BaCu2O2 (001)/cubic germanium telluride (100) interface
functional: r2SCAN+rVV10
interface separation energy: 1.07 J m⁻²
minimum distance across the interface d_min: 1.91 Å
interfacial dipole: -1.47 eV

Fm-3m ThP(100) on Pm-3m NbRh3(100)
functional: r2SCAN+rVV10
interface separation energy: 3.68 J m⁻²
minimum distance across the interface d_min: 2.45 Å
contact potential across the interface: -1.80 eV